Q: What does r2SCAN meta-GGA give for Y2ScInN4 [Cmmm] (-2.4% biaxial strain in the (001) plane)?
A: The distance from nitrogen to the furthest atom in its first coordination sphere is 2.413 Å and the strain perpendicular to the (001) plane is 1.330 %.

Q: What does HSE06 hybrid DFT give for TlYS<sub>2</sub> [R-3m, no. 166]?
A: The calculated band gap is 2.0 eV.

Q: What does r2SCAN+rVV10 give for Ba5Ti2As6 [Pbam]?
A: The energy separation between the two highest valence bands is 0.11 eV.

Q: What does r2SCAN meta-GGA give for Nb<sub>3</sub>B<sub>4</sub> [Immm, no. 71]?
A: The formation energy per atom is -0.8 eV per atom.